BLYP gives tetragonal SrMg2Hg2 (I4/mmm, No. 139) a density of states within about 0.2 eV of the Fermi level of 0.582 states/eV per atom.

LDA predicts that trigonal Ge2Mg2SeTe3 (P3m1, No. 156) has a density of states within about 0.2 eV of the Fermi level of 0.155 states/eV per atom.

PBEsol predicts that tetragonal Rh4Zn3Bi (I4/mmm, No. 139) has a density of states within about 0.2 eV of the Fermi level of 0.251 states/eV per atom, a shear modulus (Hill average) of 71.07 GPa, a Young's modulus (Hill average) of 189.1 GPa, an elastic constant C11 of 289.8 GPa, an elastic constant C12 of 117.5 GPa and an elastic constant C13 of 146.2 GPa.

r2SCAN predicts that LuNiSi2 (Cmcm) has a density of states within about 0.2 eV of the Fermi level of 0.514 states/eV per atom.

LDA predicts that rhombohedral Cd4SnS4Se (R3m, No. 160) has a density of states within about 0.2 eV of the Fermi level of 0.107 states/eV per atom.

LAK predicts that D03-ordered Fe3Al (+3.6% biaxial strain parallel to (111), zero out-of-plane strain) has a density of states within about 0.2 eV of the Fermi level of 0.724 states/eV per atom, a mean Fermi velocity of 3.495 10⁵ m/s, a spin polarisation near the Fermi level of -59.29 %, a largest spin moment on one atom of 2.987 μB, an energy relative to the unstrained cell of 29.99 meV/atom and a mean in-plane stress, positive in tension of 9.894 GPa. In the lab, unstrained Fe3Al (DO3, Fm-3m) shows an ordered moment of 2.18 μB (for Fe, 300 K, Fe_II site, spin moment, corrected to perfect atomic order).

HSE06 gives hexagonal Pd2Cu3In3 (P-62m, No. 189) a density of states within about 0.2 eV of the Fermi level of 0.171 states/eV per atom.

LDA predicts that tetragonal TiW (I4/mmm, No. 139) has a density of states within about 0.2 eV of the Fermi level of 1.423 states/eV per atom.

HSE06 predicts that YAuZn2Ge (I4mm) has a density of states within about 0.2 eV of the Fermi level of 0.215 states/eV per atom.

PBEsol gives tetragonal CrPd3 (I4/mmm, No. 139) (at 7.5 GPa) a density of states within about 0.2 eV of the Fermi level of 1.207 states/eV per atom, a spin polarisation near the Fermi level of 56.74 % and a largest spin moment on one atom of 2.508 μB.

TPSS gives trigonal RbLiHgF6 (P312, No. 149) a density of states within about 0.2 eV of the Fermi level of 1.112 states/eV per atom.

optB86b-vdW+SOC gives half-Heusler MnCoTe a density of states within about 0.2 eV of the Fermi level of 0.451 states/eV per atom, a largest spin moment on one atom of 3.467 μB and a largest orbital moment on one atom, in size of 0.029 μB.

PBEsol predicts that RbPrS2 (R-3m) has a density of states within about 0.2 eV of the Fermi level of 2.090 states/eV per atom, a mean Fermi velocity of 0.426 10⁵ m/s, a spin polarisation near the Fermi level of 100 % and a largest spin moment on one atom of 1.906 μB.

optB88-vdW predicts that tetragonal V8Hg (I4/mmm, No. 139) has a density of states within about 0.2 eV of the Fermi level of 1.234 states/eV per atom.

HSEsol gives ZrNiCdAl (P-6m2) (on the lattice of ZrNiAuAl) a density of states within about 0.2 eV of the Fermi level of 0.311 states/eV per atom.

HISS predicts that RuB2 (Pmmn) (+2.25% shear strain between [001] and [100]) has a density of states within about 0.2 eV of the Fermi level of 0.103 states/eV per atom, an energy relative to the unstrained cell of 1.962 meV/atom and a shear stress of 3.155 GPa.